DFT results

Compound & Space group & Theory & Minimum B–B interatomic distance [Å] & Nearest-neighbour Al–B distance [Å] & Nearest-neighbour V–B distance [Å] \\
\hline
V2AlB6 & P6/mmm, #191 & r2SCAN & 1.72 & 2.32 & 2.32 \\